Computed values

La₂Ir in Pnma, No. 62; r2SCAN meta-GGA; colour CIELAB (L*): 70; colour CIELAB (a*): 15; colour CIELAB (b*): 7; colour CIELAB (C*): 17